First-principles data

At the HSE06 + spin-orbit coupling level, the AlN/AlGaN (Al content 87.5%) interface, coherently strained to (0001)-oriented GaN (remark: this method failed a lab check: barrier for holes) shows an Ev(AlN) - Ev(Al0.875Ga0.125N) of -0.00771 eV.
According to HSE06 + spin-orbit coupling, the In0.4375Al0.3125Ga0.25P/AlAs interface, coherently strained to (001)-oriented GaAs has an Ev(In0.4375Al0.3125Ga0.25P) - Ev(AlAs) of -0.107 eV, a computed bandgap of In0.4375Al0.3125Ga0.25P of 2.147 eV and a computed bandgap of AlAs of 1.971 eV.
At the a dielectric-dependent hybrid + spin-orbit coupling level, the LaGaO3/La0.5Y0.5ScO3 interface, coherently strained to (001)-oriented SrTiO3 shows an Ev(LaGaO3) - Ev(La0.5Y0.5ScO3) of -0.0928 eV, a computed bandgap of LaGaO3 of 5.78 eV and a computed bandgap of La0.5Y0.5ScO3 of 6.37 eV.
At the a dielectric-dependent hybrid + spin-orbit coupling level, the β-AlGaO3/β-(Al0.625Ga0.375)2O3 interface, coherently strained to (010)-oriented β-AlGaO3 (remark: this method failed a lab check: barrier for holes) shows an Ev(β-AlGaO3) - Ev(β-(Al0.625Ga0.375)2O3) of 0.0637 eV.